Simulation summary

At the PBE+rVV10L level, TaAl in P4/mmm shows a unit cell volume of 33.45 Å³, a number of formula units Z of 1 and a volume per atom of 16.72 Å³.

According to r2SCAN, Pd₇Se₂ in P2₁/c has a unit cell volume (18 atoms) of 284.6 Å³.

At the r²SCAN+rVV10 level, BaInAs in P4/nmm shows a unit cell volume (Z = 2) of 206.8 Å³ and a volume per atom of 34.47 Å³.

At the PET-MAD-S 1.6 (machine-learned potential) level, YGe in I41/amd shows a unit cell volume of 369.9 Å³, a number of formula units Z of 8 and a volume per atom of 23.12 Å³.

According to PBEsol, YGa2Sb in P4/mmm has a unit cell volume of 84.87 Å³, a number of formula units Z of 1 and a volume per atom of 21.22 Å³.

At the PBEsol level, NaInO₂ in P6₃/mmc shows a unit cell volume (Z = 2) of 100.6 Å³ and a volume per atom of 12.57 Å³.

At the PBEsol level, NaBiTi2O6 in C2/m shows a unit cell volume (Z = 2) of 304.5 Å³.

According to r²SCAN+rVV10, Cs₄La₃YS₈ in R3̄m has a unit cell volume (hexagonal axes) of 1507 Å³, a number of formula units Z of 3 and a volume per atom of 31.39 Å³.

According to r2SCAN, Ta₂Pd in P4/nmm has a unit cell volume of 101.8 Å³ and a number of atoms in the cell of 6.

At the r²SCAN+rVV10 level, SnWS4 in P-6m2 shows a unit cell volume of 120.8 Å³, a number of formula units Z of 1 and a volume per atom of 20.14 Å³.

According to r²SCAN+rVV10, HoSnBi in Cmcm has a unit cell volume (Z = 4) of 328.6 Å³.

According to r²SCAN+rVV10, YOTeBr in P4/nmm has a unit cell volume (8 atoms) of 193.2 Å³.

At the r2SCAN level, Hf₂B₂Bi in P6̄m2 shows a unit cell volume of 75.90 Å³, a number of formula units Z of 1 and a volume per atom of 15.18 Å³.

At the r2SCAN level, Ti₄SiGeW₂C₈ in Cm shows a unit cell volume of 401.2 Å³ and a number of formula units Z of 2.

At the PET-OMat-S (machine-learned potential) level, vacancy-ordered double perovskite Rb₂TeCl₆ shows a unit cell volume (36 atoms) of 1177 Å³.

According to r²SCAN+SOC, Zn2InBi2 in I4/mmm has a unit cell volume (Z = 2) of 270.5 Å³ and a volume per atom of 27.05 Å³.

At the r²SCAN+U level, Ca4NdV3O13 in P-3 shows a unit cell volume (42 atoms) of 584.2 Å³.

According to r2SCAN, NbMoGe₂Si₂ in Amm2 has a unit cell volume of 177.7 Å³ and a number of formula units Z of 2.

At the r²SCAN+rVV10 level, shandite Co₃Sn₂S₂ shows a unit cell volume (hexagonal axes, Z = 3) of 319.6 Å³.

At the AM05 level, SrCaSn₂O₆ in P4/mmm shows a unit cell volume of 134.9 Å³ and a number of formula units Z of 1.

According to r2SCAN, D022 TiAl₃ has a unit cell volume (8 atoms) of 125.2 Å³ and a volume per atom of 15.65 Å³.

At the PBE level, ZrCr₂H in C2/m shows a unit cell volume (Z = 4) of 191.7 Å³ and a volume per atom of 11.98 Å³.

At the r2SCAN level, PbB₂O₄ in Pccn shows a unit cell volume (Z = 8) of 677.0 Å³.

At the PBEsol level, SrTl₂Se₂O₈ in R3̄m shows a unit cell volume (hexagonal axes, 39 atoms) of 627.9 Å³ and a volume per atom of 16.10 Å³.

According to r²SCAN+rVV10, Ca₂Bi₄O₇I₂ in Cm has a unit cell volume of 615.9 Å³ and a number of formula units Z of 2.

At the r²SCANh level, Ba₃ZnTa₂O₉ in Immm shows a unit cell volume of 821.4 Å³, a number of formula units Z of 4 and a volume per atom of 13.69 Å³.

According to r²SCAN+rVV10, RbKAg₂Br₄ in I222 has a unit cell volume of 503.7 Å³, a number of atoms in the cell of 16 and a volume per atom of 31.48 Å³.

According to r2SCAN, Zr₃TiBi₂As₂ in P3m1 has a unit cell volume of 178.5 Å³ and a number of atoms in the cell of 8.

According to HSE06, NbCoMo4 in Cmm2 (remark: doubtful: a missing or small moment may come from starting with too little spin, or none) has a unit cell volume (Z = 2) of 178.0 Å³.

According to PBEsol, Nb2Ru5Ni in Pmmm has a unit cell volume of 111.0 Å³ and a number of formula units Z of 1.

At the r2SCAN level, Gd₆NiTe₂ in P6̄2m shows a unit cell volume of 247.4 Å³ and a number of atoms in the cell of 9.

At the PBEsol level, Be2ZnCd3Te6 in P1 shows a unit cell volume (12 atoms) of 342.9 Å³ and a volume per atom of 28.57 Å³.